First-principles data

r2SCAN+SOC gives Fe2Al3Si (Fd-3m) an orbital moments (spins along a, Fe) of 0.022 μB.
GGA-PBEsol predicts that the lanthanum lutetium potassium fluoride LaLuK₂F₈ (P4/mmm, tetragonal) (1/1 superlattice) has an onset of strong absorption (10 per μm) of 7.365 eV, a reflectance at 589 nm of 5.024 %, a refractive index at 589 nm of 1.578, an extinction coefficient at 589 nm of 0.000, a refractive index at 193 nm of 1.796 and an extinction coefficient at 193 nm of 0.000.
r2SCAN+rVV10 gives the Pd-Sn-Bi compound PdSnBi (F4̄3m, cubic) a nearest neighbours (Pd–Bi) of 2.87 Å and a nearest neighbours (Pd–Sn) of 2.87 Å.
r²SCAN predicts that La2CrN3 (C2/c) has a magnetic moment of 0.00 μB/atom.
r²SCAN gives the (011) face of La₅N₄F (Immm, orthorhombic) (La-terminated, with N beneath and, on the other side, F-terminated, with La beneath) a mean surface energy of 0.69 J/m² and a mean tensile surface stress averaged over directions of 1.5 N/m.
r2SCAN shifted to the HSE06 gap gives Cs₂H₂As₂O₇ (C2/c, monoclinic) a refractive index at long wavelengths of 1.61, an electronic permittivity of 2.61, a refractive index at 589 nm of 1.63, a birefringence at long wavelengths of 0.052, a birefringence at 589 nm of 0.054 and a Abbe number of 56.
r²SCAN predicts that bcc cobalt has a colour CIELAB (L*) of 72, a colour CIELAB (a*) of -3, a colour CIELAB (b*) of -12 and a colour CIELAB (C*) of 12.
r2SCAN+rVV10 with HSE06 band edges gives F on S's site in GaS (R-3m) (in the growth that favours it most) (remark: further charges may be stable) a formation energy with Fermi level at valence band top (charge +1) of 0.48 eV, a formation energy with Fermi level at valence band top (charge 0) of 1.73 eV and a formation energy with Fermi level at valence band top (charge -1) of 2.93 eV.
rSCAN gives Y4NS3 (Cmmm) a volume of 19.5 Å³/atom.
r²SCAN predicts that the scandium indium aluminum oxide ScIn₂AlO₆ (R3, rhombohedral) has a vibrational free energy (50 K) of 69 meV/atom, a vibrational free energy (100 K) of 68 meV/atom, a vibrational free energy (200 K) of 61 meV/atom, a vibrational free energy (298 K) of 47 meV/atom, a vibrational free energy (600 K) of -32 meV/atom and a vibrational free energy (1000 K) of -193 meV/atom.
a learned potential gives Se-Ge-Ga-S glass (37 at.% Ge, 13 at.% Ga and 8.5 at.% S, balance Se) a density of 4.561 g/cm³, a number density of 38.449 atoms/nm³ and a mean coordination of 3.165.
r²SCAN predicts that the (121) face of titanium oxide Ti₅O₉ (P1̄, triclinic) (terminated by half a plane of O, with half a plane of O and O beneath) has a surface energy of 0.98 J/m2.
r2SCAN+rVV10 gives the silver neptunium iodide AgNp₂I₈ (C2/m, monoclinic) a formation energy of -1.06 eV/atom.
HSE gives AlGePo (R3̄m, rhombohedral) a computed band gap of 0.75 eV.
r²SCAN predicts that the Fe-Au compound FeAu (P4/mmm, tetragonal) has a shear modulus of 49.6 GPa, a Young's modulus of 135 GPa, a Poisson ratio of 0.36, a density of 13.9 g/cm³, a hydrostatic bulk modulus of 159 GPa and a universal anisotropy index of 0.50.
HSE predicts that the Y-Pd-Zn compound Y₃PdZn₂ (P3̄m1, trigonal) has an elastic constant C33 of 121.4 GPa, an elastic constant C44 of 32.32 GPa, a Poisson's ratio (Hill average) of 0.291, a longitudinal speed of sound in a polycrystal of 4.329 km/s, a transverse speed of sound in a polycrystal of 2.350 km/s and an elastic Debye temperature of 276.4 K.